Simulation summary

Zr2TiVN4 (zirconium titanium vanadium nitride) [I4/mmm, no. 139] by mBEEF (remark: not the ground state; doubtful: it includes the strain energy of another functional's geometry) -> ΔEf -1.65 eV atom⁻¹
CdSb2 (cadmium antimonide) [P-3m1, no. 164] by HSE06 hybrid DFT (remark: doubtful: it includes the strain energy of another functional's geometry) -> ΔEf 0.08 eV atom⁻¹